crystal; symmetry; method; remark; result
ZnCdO2; P-4m2; PET-MAD-S 1.6 (machine-learned potential); -; unit-cell volume (4 atoms) 55.32 Å³
Sr2FeTaO6; Fm-3m; SevenNet-l3i5 (machine-learned potential); -; "volume of the unit cell 519.1 Å³; number of atoms in the cell 40"
B2 TiRu; Pm-3m; MS2; -; unit-cell volume (Z = 1) 28.84 Å³
Ni4Al2BiSb; Pm; AM05; -; "volume of the conventional unit cell 117.5 Å³; number of formula units Z 1"
K2SrPbGe2O7; P3; DFT (PBEsol); -; volume of the conventional unit cell (13 atoms) 234.7 Å³
Zn5SnSi; P4/mmm; HSE06 hybrid DFT; -; "unit cell volume 126.1 Å³; number of formula units Z 1; volume per atom 18.02 Å³"
NaBeP; P63/mmc; r2SCAN meta-GGA; -; "unit cell volume 102.0 Å³; number of atoms in the cell 6"
Sc3GaO; Pm-3m; r2SCAN meta-GGA; -; "unit cell volume 81.55 Å³; number of formula units Z 1"
Bi2STeCl2; Cm; r2SCAN+D3(BJ); -; "conventional cell volume 365.6 Å³; number of formula units Z 2; volume per atom 30.47 Å³"
CuSn2As3; Cc; r2SCAN+D3(BJ); -; "volume of the conventional unit cell 603.6 Å³; number of formula units Z 4"
HfNb2C2N; P3m1; DFT (PBEsol); -; "cell volume V (6 atoms) 67.27 Å³; volume per atom 11.21 Å³"
HfWO4; Cmmm; PET-OMat-S (machine-learned potential); doubtful: it relaxed to a cell whose proportions differ from the given one's by over 8%; unit-cell volume (12 atoms) 150.8 Å³
DyCo2B2; I4/mmm; r2SCAN meta-GGA; -; "volume of the unit cell (10 atoms) 116.5 Å³; volume per atom 11.65 Å³"
AgMgAuSn; F-43m; revPBE; -; "unit cell volume 328.1 Å³; number of atoms in the cell 16"
InWMoO4; P1; r2SCAN meta-GGA; -; "conventional cell volume (21 atoms) 321.7 Å³; volume per atom 15.32 Å³"
CsCoSe2; C2/m; r2SCAN meta-GGA; -; "unit cell volume (Z = 2) 190.5 Å³; volume per atom 23.81 Å³"
Ta3NbW4; P4/mmm; vdW-DF3-opt1; -; "volume of the unit cell 132.6 Å³; number of formula units Z 1; volume per atom 16.58 Å³"
CoPt5Cu4; P4/mmm; MACE-MPA-0 (machine-learned potential); -; "conventional cell volume 137.8 Å³; number of atoms in the cell 10"
Mn2CoNiP2; P21/m; DFT (PBEsol); -; unit cell volume (Z = 2) 130.4 Å³
AlGa3O4; C2; HSE06 hybrid DFT; -; "volume of the conventional unit cell 212.9 Å³; number of atoms in the cell 16"
Ni3RhO6; R-3; r2SCAN+U; -; cell volume (hexagonal axes, 60 atoms) 612.6 Å³
ScPt2Si; Cmcm; DFT (PBEsol); -; "cell volume V 249.9 Å³; number of formula units Z 4"
Hf3Ga3Al2; Pmmm; HSEsol; -; "volume of the conventional unit cell 139.1 Å³; number of atoms in the cell 8"
Cd5HgTe6; P3m1; DFT (PBEsol); -; "unit cell volume 410.8 Å³; number of formula units Z 1"
NaFeO2; Pna21; AM05; -; cell volume V (16 atoms) 215.8 Å³
Na3InF6; P21/c; r2SCAN+rVV10; -; "volume of the conventional unit cell (20 atoms) 258.4 Å³; volume per atom 12.92 Å³"
Ba2TiO4; I4/mmm; r2SCAN meta-GGA; -; volume of the conventional unit cell (14 atoms) 214.2 Å³
NbMoSn4; I4/mcm; r2SCAN meta-GGA; -; cell volume (24 atoms) 527.3 Å³
BaMn2As2; I4/mmm; DFT (PBE); -; conventional cell volume (10 atoms) 223.9 Å³
Fr2PI5; I4mm; HSE06 hybrid DFT; -; cell volume (Z = 2) 820.3 Å³
BaNi2Si2N; I4/mmm; HSE06 hybrid DFT; -; "cell volume V 184.5 Å³; number of formula units Z 2"
Na3UO4; I4/mmm; r2SCAN+U; -; "unit cell volume 211.7 Å³; number of formula units Z 2"